Calculations on Al2AgCu5 in P4/mmm with EAM (force field) yield a cell volume (Z = 1) of 112.4 Å³ and a volume per atom of 14.05 Å³. Calculations on Ge4Si in C2/m with GFN1-xTB (tight binding) yield a cell volume of 477.2 Å³ and a number of formula units Z of 4. Calculations on PdPt3Te4 in C2/m with PET-MAD-S 1.6 (machine-learned potential) yield a cell volume of 350.6 Å³ and a number of formula units Z of 2. Calculations on Hf4O7(CO3) in P-1 with r2SCAN yield a cell volume (Z = 2) of 344.1 Å³ and a volume per atom of 11.47 Å³. Calculations on TlPbI3 in Cmcm with SCAN yield a cell volume (Z = 4) of 830.8 Å³. With PBEsol, we obtain for BaSr3H4N4 in Imm2 a cell volume (24 atoms) of 370.0 Å³. With r2SCAN, we obtain for Au4Sn in I4/m a cell volume of 186.0 Å³ and a number of formula units Z of 2. With r2SCAN, we obtain for Mg3La3Pt2Ag in P-62m a cell volume (Z = 1) of 217.7 Å³. Calculations on Na2ThPa2Te6 in C2/m with r²SCAN+rVV10 yield a cell volume of 755.0 Å³ and a number of formula units Z of 2. Calculations on high-temperature cubic Ni3Sn with PET-OMat-S (machine-learned potential) yield a cell volume (16 atoms) of 207.7 Å³. With BEEF-vdW, we obtain for Mg2SiS4 in Fd-3m a cell volume (56 atoms) of 1070 Å³ and a volume per atom of 19.11 Å³. With r2SCAN, we obtain for SrAg2Al2 in P4/nmm a cell volume (10 atoms) of 219.8 Å³. Calculations on CrSeTe in P3m1 with rVV10 yield a cell volume (3 atoms) of 71.57 Å³. With vdW-DF2, we obtain for PrB6 in Pm-3m a cell volume (Z = 1) of 73.01 Å³ and a volume per atom of 10.43 Å³. With rMS-RPBEl, we obtain for LuRu2 in Fd-3m a cell volume of 408.9 Å³ and a number of formula units Z of 8. With r2SCAN, we obtain for RbNaPb2Sb2 in Cm a cell volume of 441.0 Å³, a number of formula units Z of 2 and a volume per atom of 36.75 Å³. With PBEsol, we obtain for In3GaN4 in C2/m a cell volume of 378.5 Å³ and a number of formula units Z of 4. Calculations on CaNb2O4 in Pbcm with r²SCANh yield a cell volume (28 atoms) of 349.2 Å³ and a volume per atom of 12.47 Å³. With r2SCAN, we obtain for CaY2TiO6 in R3 a cell volume (hexagonal axes, 30 atoms) of 395.0 Å³. Calculations on CsHgSb in P63/mmc with HSEsol yield a cell volume of 235.3 Å³ and a number of formula units Z of 2. Calculations on SnVO4 in I41md with r²SCAN+U yield a cell volume of 263.0 Å³ and a number of atoms in the cell of 24. With r2SCAN, we obtain for BeInF5 in C2/c a cell volume (Z = 4) of 377.7 Å³. Calculations on Zn2VO(PO4)2 in I4cm with r²SCAN+U yield a cell volume (Z = 4) of 720.2 Å³. Calculations on Ba2TeCl2 in P-3m1 with r²SCAN+rVV10 yield a cell volume (5 atoms) of 183.1 Å³.